Simulation summary

formula; symmetry; method; remark; result
Li2Hg2GeTe5; C2, No. 5; HSE06; -; unit cell volume (Z = 2) 644.0 Å³
Ga2AlAsTe3; Cm, No. 8; PET-OMat-S (machine-learned potential); -; "unit cell volume 417.3 Å³; number of atoms in the cell 14; volume per atom 29.81 Å³"
RuNi7Ge4; P-3m1; PBEsol; -; "unit cell volume 140.2 Å³; number of formula units Z 1"
lanthanum yttriate; P-6m2, No. 187; r2SCAN; -; "unit cell volume 103.2 Å³; number of atoms in the cell 5; volume per atom 20.65 Å³"
γ-manganese monoselenide; -; HSE06; not the ground state; unit cell volume (Z = 2) 105.9 Å³
Co-Pt-Ni compound Co6PtNi; P-6m2, No. 187; EAM (force field); -; unit cell volume (8 atoms) 90.81 Å³
ordered GeS0.5Te0.5; R-3m, No. 166; PET-MAD-S 1.6 (machine-learned potential); -; unit cell volume (hexagonal axes, 12 atoms) 279.0 Å³
BaSr3Sb2O; I4mm, No. 107; SevenNet-0 (machine-learned potential); -; "unit cell volume 455.5 Å³; number of atoms in the cell 14"
ordered Ta0.75Nb0.25S2; R-3m, No. 166; r2SCAN+D3(BJ); -; "unit cell volume (hexagonal axes) 713.1 Å³; number of atoms in the cell 36"
Ag4AlGaB2S8; C2, No. 5; r2SCAN; -; "unit cell volume 597.4 Å³; number of atoms in the cell 32"
Fe-Co-Pt compound FeCo5Pt6; Cmmm, No. 65; EAM (force field); -; "unit cell volume 308.7 Å³; number of formula units Z 2"
palladium ruthenium silicide PdRu7Si4; I-42m, No. 121; HSE12; -; "unit cell volume 343.6 Å³; number of atoms in the cell 24"
gold oxide Au3O2; R-3m, No. 166; PBEsol; -; unit cell volume (hexagonal axes, 15 atoms) 239.6 Å³
zinc-blende copper monochloride; -; rev-vdW-DF2; -; "unit cell volume 156.9 Å³; number of atoms in the cell 8"
Ni3TeO6; R3; SevenNet-0 (machine-learned potential); not the ground state; "unit cell volume (hexagonal axes, 30 atoms) 322.3 Å³; volume per atom 10.74 Å³"
bismuth vanadium tetraoxide; Cmce, No. 64; r2SCAN; -; "unit cell volume 565.0 Å³; number of formula units Z 8"